r²SCAN predicts that orthorhombic Nb3W2Mo3 (space group Immm) has a field gradient Vzz (W) of -3.07 ×10²¹ V/m² and a field gradient's asymmetry (W) of 0.16. r²SCAN predicts that tetragonal La2MgAu3Ga4 (space group P-4m2) has a mean Bader basin volume (La) of 22.9 Å³, a mean Bader basin volume (Mg) of 6.8 Å³, a mean Bader basin volume (Au) of 27.2 Å³ and a mean Bader basin volume (Ga) of 19.2 Å³. HSE06 gives KCaF3 (space group Pnma) a calculated band gap of 8.97 eV. As measured, KCaF3 (Pnma) has a band gap of 10.86 eV. r²SCAN predicts that Mg12RhZn6 (space group R-3) has a field gradient Vzz (Rh) of 3.58 ×10²¹ V/m², a field gradient's asymmetry (Rh) of 0.00, a field gradient Vzz (Zn) of -4.74 ×10²¹ V/m², a field gradient's asymmetry (Zn) of 0.49, a quadrupole coupling size (Zn) of 14.0 MHz and a highest NQR line (Zn) of 4.02 MHz.